Computed values

compound & functional & remark & result \\
\hline
tetragonal InGaSb$_{2}$(100) [zincblende (110)]/rhombohedral BaTiO$_{3}$(11$\bar{2}$0) interface & r²SCAN+rVV10 & - & W$_{sep}$ 0.605 J/m2; shortest nearest-neighbour distance across the interface 1.87 Å; interfacial dipole shift 0.689 eV \\
cubic PtP$_{2}$(100)/tetragonal Mg$_{2}$NF(001) interface & r²SCAN+rVV10 & - & W$_{sep}$ 1.46 J/m2; shortest nearest-neighbour distance across the interface 1.80 Å; interfacial dipole shift 2.85 eV \\
cubic CuBr(110)/hexagonal MoS$_{2}$(0001) interface & r²SCAN+rVV10 & - & W$_{sep}$ 0.117 J/m2; shortest nearest-neighbour distance across the interface 2.16 Å; interfacial dipole shift 0.338 eV \\
cubic SrO(100)/orthorhombic AlInN$_{2}$(010) [wurtzite (10-10)] interface & r²SCAN+rVV10 & - & W$_{sep}$ 1.07 J/m2; shortest nearest-neighbour distance across the interface 2.24 Å; interfacial dipole shift -2.40 eV \\
hexagonal GaN(10$\bar{1}$0)/rhombohedral Sb$_{2}$TeSe$_{2}$(0001) interface & r²SCAN+rVV10 & - & W$_{sep}$ 0.45 J/m2; shortest nearest-neighbour distance across the interface 2.94 Å \\
hexagonal NbSe$_{2}$(0001)/cubic Nb(111) interface & r²SCAN+rVV10 & - & W$_{sep}$ 2.33 J/m2; shortest nearest-neighbour distance across the interface 2.54 Å; contact potential difference Φ(film) − Φ(substrate) 1.91 eV \\
cubic CdSe(110)/cubic TiNiSn(110) interface & r²SCAN+rVV10 & - & W$_{sep}$ 1.99 J/m2; shortest nearest-neighbour distance across the interface 2.36 Å; interfacial dipole shift -0.02 eV \\
cubic LaSb(100)/cubic Rh(111) interface & r²SCAN+rVV10 & - & W$_{sep}$ 2.74 J/m2; shortest nearest-neighbour distance across the interface 2.62 Å; contact potential difference Φ(film) − Φ(substrate) -1.42 eV \\
cubic CdTe(110)/cubic CeO$_{2}$(110) interface & r²SCAN+rVV10 & - & W$_{sep}$ 0.50 J/m2; shortest nearest-neighbour distance across the interface 2.23 Å; interfacial dipole shift 1.94 eV \\
rhombohedral KNO$_{3}$(11$\bar{2}$0)/tetragonal SmSF(001) interface & r²SCAN+rVV10 & - & W$_{sep}$ 0.45 J/m2; shortest nearest-neighbour distance across the interface 2.46 Å; interfacial dipole shift -1.71 eV \\
SiO$_{2}$(0001) (quartz structure)–Tl(0001) interface & r²SCAN+rVV10 & this method failed a lab check: a work of adhesion's change between two substrates & W$_{sep}$ 0.240 J/m2; work of adhesion (lesser of the work of separation and twice the metal surface energy) 0.237 J/m2; wetting angle θ 120 ° \\
cubic Al(100)/rhombohedral PtTe(0001) interface & r²SCAN+rVV10 & - & W$_{sep}$ 0.81 J/m2; shortest nearest-neighbour distance across the interface 2.76 Å; contact potential difference Φ(film) − Φ(substrate) -0.36 eV \\
hexagonal MoS$_{2}$(0001)/TiO$_{2}$(101) [P4$_{2}$/mnm] interface & r²SCAN+rVV10 & - & W$_{sep}$ 0.376 J/m2; shortest nearest-neighbour distance across the interface 2.97 Å; interfacial dipole shift -0.172 eV \\
hexagonal InGaO$_{3}$(11$\bar{2}$0)/tetragonal Cu$_{2}$CdGeSe$_{4}$(001) interface & r²SCAN+rVV10 & - & W$_{sep}$ 0.724 J/m2; shortest nearest-neighbour distance across the interface 1.98 Å; interfacial dipole shift -0.0671 eV \\
hexagonal Mg(0001)/hexagonal Ti$_{3}$AlC$_{2}$(0001) interface & r²SCAN+rVV10 & - & W$_{sep}$ 2.98 J/m2; shortest nearest-neighbour distance across the interface 3.08 Å; contact potential difference Φ(film) − Φ(substrate) -0.947 eV \\
orthorhombic BaTiO$_{3}$(100)/tetragonal SnF$_{4}$(001) interface & r²SCAN+rVV10 & - & W$_{sep}$ 0.581 J/m2; shortest nearest-neighbour distance across the interface 2.18 Å; interfacial dipole shift -0.780 eV \\